DFT results

Calculations on SrTiSb in I4/mmm with LDA yield a theoretical band gap of 0.00 eV.
With AM05, we obtain for ordered In0.25Ga0.75As0.5P0.5 in Amm2 a theoretical band gap of 0.43 eV.
Calculations on Ba3Ga3Si2SbO14 in P321 with HSE06 yield a theoretical band gap of 5.37 eV.
Calculations on LuSc2Co3C6 in C2 with r²SCAN+rVV10 yield a theoretical band gap of 0.00 eV.
Calculations on a (110)-oriented Cr4Al surface in I4/m (9.0 Å thick) with HSE06 yield a theoretical band gap of 0.00 eV.
Measurements on NbSbO4 (Pna21) find a band gap of 3.12 eV (powder). Calculations on stibiocolumbite (NbSbO4) with HSE06 yield a theoretical band gap of 3.70 eV.
With HSE06, we obtain for Cs2Sn2Br3Cl2I in Amm2 a theoretical band gap of 1.38 eV.
With HISS, we obtain for a (11-20)-oriented MgLa2HfO6 surface in R-3 (11.4 Å thick) a theoretical band gap of 5.81 eV.
With RS-DDH, we obtain for C2H6Br5SeTa in Cmc21 (2 GPa) a theoretical band gap of 3.37 eV.
Calculations on CdZn5S6 in R3m with r2SCAN yield a theoretical band gap of 2.15 eV.
Calculations on GaV2Te4 in C2/m with r²SCAN+rVV10 yield a theoretical band gap of 0.00 eV.
With HSE06, we obtain for Ag(NH3)I in P21/m a theoretical band gap of 3.16 eV.
With HSE06, we obtain for Ac6PdI10 in P-1 a theoretical band gap of 0.36 eV.
With HSE06, we obtain for Bi2InRhO6 in P21/c a theoretical band gap of 2.23 eV.
With LDA, we obtain for Zr2NiS4 in Cm ([010] axis strained uniaxially by -4.5%) a theoretical band gap of 0.00 eV.
Calculations on V2WO8 in P1 (ordering with Cm symmetry, 20% of pairs unlike) with r²SCANh yield a theoretical band gap of 2.25 eV.